Simulation summary

ZrIr (space group Pm-3m), (111) surface, ending in half a plane of Zr over Ir / r2SCAN meta-GGA / surface energy γ: 1.6 J m-2
Zr3TlO (space group Pm-3m) / r2SCAN meta-GGA / maximum local moment m_max: 0.25 μ_B / μ_0M_s: 0.25 T / absolute value of the spin polarization at EF: 6 % / magnetic energy difference ΔE = E_other − EFM (lowest-energy other order): 7.1 meV per magnetic atom
Sr2Cu2S3 (space group C2/m) / HSE06 with spin–orbit coupling / thermopower S (undoped, T = 900 K): -469 μV/K
Hf2TiPd3 (space group Cmmm) / r2SCAN meta-GGA / free-carrier plasma frequency: 4.40 eV / Fermi velocity vF (rms): 4.27 ×10⁵ m/s / ρ0λ product: 11.5 ×10⁻¹⁶ Ω m² / minimum unscreened plasma frequency: 4.08 eV / maximum Drude plasma frequency: 4.70 eV / product of resistivity and electron mean free path along the most favourable axis: 10.6 ×10⁻¹⁶ Ω m²
Cs2RhCl4F2 (space group C2/m) / r2SCAN+rVV10 / μ_Rh: 0.56 μ_B / μ_F: 0.07 μ_B
BaAgB9O15 (space group R3c) / r2SCAN meta-GGA (remark: without LO-TO splitting) / maximum zone-center phonon frequency (no LO-TO splitting): 1523 cm-1
Pd3Zn3Al (space group R-3m) / r2SCAN meta-GGA / reflectivity at 450 nm: 49 % / reflectivity at 550 nm: 75 % / reflectivity at 633 nm: 80 % / reflectivity at 650 nm: 80 %
LaScSb (space group I4/mmm) / r2SCAN meta-GGA / incompressibility: 62 GPa
Ag3AuCu2Sn2 (space group Amm2) / DFT (PBEsol) / lowest optical-branch frequency at the BZ center (negative for an imaginary mode): 52.85 cm-1 / EPC constant λ: 0.444 / electronic mean free path at room temperature: 9.074 nm
CuInSiS4 (space group I-4), at 600 K / r2SCAN meta-GGA / frequency ω at which the normalized cumulative κL reaches 50%: 36 cm-1 / frequency ω at which the normalized cumulative κL reaches 90%: 63 cm-1
Ba2AuIn3Sn4 (space group P-4m2) / r2SCAN meta-GGA / principal component of the electric field gradient at the barium site: -1.81 ×10²¹ V/m² / Ba quadrupolar asymmetry parameter ηQ: 0.55 / magnitude of CQ(Ba): 10.3 MHz / highest-frequency Ba NQR line: 5.41 MHz
Ra3ThSe7 (space group Imm2) / r2SCAN+rVV10 / principal component of the electric field gradient at the thorium site: -10.2 ×10²¹ V/m² / Th quadrupolar asymmetry parameter ηQ: 0.29 / magnitude of CQ(Th): 770 MHz / highest-frequency Th NQR line: 227 MHz
NaUCl5 (space group C2/c) / r2SCAN+U / maximum local spin magnetic moment μ_spin within a sphere: 1.87 μ_B / mean spin-splitting energy over the uppermost 1 eV of the occupied bands: 0.006 eV / avg. spin splitting (CBM to CBM + 1 eV): 0.007 eV / energy difference E_non-AM − EAM between the most stable non-altermagnetic and altermagnetic orders: 0.0 meV per magnetic atom
Sc6Co2Ru3 (space group Immm) / r2SCAN meta-GGA / average DOS within approximately ±0.4 eV of the Fermi level: 0.619 states/eV per atom / GH: 44.36 GPa / isotropic Young's modulus in the Voigt–Reuss–Hill (VRH) scheme: 118.5 GPa / Poisson's ratio (Voigt–Reuss–Hill average): 0.336 / polycrystalline longitudinal elastic wave velocity vl: 5.424 km/s / polycrystalline transverse sound velocity: 2.699 km/s
Rb2CeUTe4 (space group P2/m) / r2SCAN+rVV10 / cohesive energy (E_coh): 4.20 eV per atom / calculated density: 5.58 g cm⁻³
Y2InSn3 (space group Cmmm) / r2SCAN meta-GGA / incompressibility: 62 GPa
BaLu2O4 (space group Pnma), Ba 3d5/2 core level / HSE06 hybrid DFT / binding energy below the valence band edge: 773.13 eV
kukharenkoite-(Ce) (Ba2Ce(CO3)3F) / HSE06 hybrid DFT / optical permittivity ε_opt: 2.86 / RI: 1.69 / birefringence δ: 0.146 / optical reflectivity at photon energies below Eg: 0.066 / electronic polarizability: 19.7 Å³ per formula unit [experiment: Ba2Ce(CO3)3F (zhonghuacerite): refractive index = 1.565 (at 589 nm, along c)]
MgMo0.5Cr0.5O4 (space group C2/m), random alloy / HSE06 hybrid DFT / theoretical energy band gap: 4.0 eV
rhombohedral AlF3, Mg at the Al position (Mg_Al) / r2SCAN with HSE06 band edges (remark: further charges may be stable) / emission FWHM at room temperature for electron capture in charge state 0: 0.93 eV
MnPtO3 (space group R-3) / HSE06 hybrid DFT (remark: doubtful) / hole effective mass (harmonic mean over directions): 2.024 m_e
AuNiO2 (space group C2/c), fixed AgNiO2 cell / PBEsol+DMFT / largest lasting magnetic moment of any d shell in the paramagnetic regime: 1.581 μ_B / maximum short-time (τ = 0) d-shell moment: 1.737 μ_B
ScHf4N4 (space group I4/m) / PET-OMat-S (machine-learned potential) / lowest optical-branch frequency at the BZ center (negative for an imaginary mode): 141.7 cm-1
BaNdNbVO6 (space group P-421m) / r2SCAN meta-GGA (remark: 4f moments left out) / total magnetic moment per atom: 0.0 μ_B/atom
monoclinic Ga2O3, Al at the Ga position adjacent to N at the O position (Al_Ga–N_O) / PBE0 (remark: Al_Ga–N_O(+3) has rearranged away from the named sites) / E(3+/+) - E_VBM: 1.44 eV
K2Mg2Si2O7 (space group P-31m) / r2SCAN meta-GGA / u_rms of K along c at 298 K: 0.090 Å / root-mean-square displacement of potassium perpendicular to the c axis at 298 K: 0.094 Å / u_rms of Mg along c at 298 K: 0.074 Å / root-mean-square displacement of magnesium perpendicular to the c axis at 298 K: 0.071 Å / u_rms of Si along c at 298 K: 0.055 Å / root-mean-square displacement of silicon perpendicular to the c axis at 298 K: 0.058 Å
Ir3Pt (space group P4/mmm) / r2SCAN meta-GGA / shear elastic modulus: 180 GPa / E: 460 GPa / lateral contraction ratio ν: 0.28 / calculated density: 22.1 g cm⁻³ / hydrostatic bulk modulus: 346 GPa / universal anisotropy factor AU: 0.12
Nb2V5O10(01-1) surface (space group P-1) / r2SCAN meta-GGA / surface ionization energy: 3.3 eV
LaYMg2 (space group P4/mmm) / r2SCAN meta-GGA / La–Mg nearest-neighbor distance: 3.37 Å / Y–Mg nearest-neighbor distance: 3.37 Å
wurtzite GaN (space group P63mc), Cd on Ga's site next to F on N's site / r2SCAN meta-GGA / metastable E(0/-) - E_VBM: 2.30 eV
Li4Fe5Ti2O12 (space group P21) / r2SCAN+U / average volume per atom: 10 Å3/atom
Ba4Sn2O (space group P21/m) / r2SCAN meta-GGA (remark: without LO-TO splitting) / maximum zone-center phonon frequency (no LO-TO splitting): 322 cm-1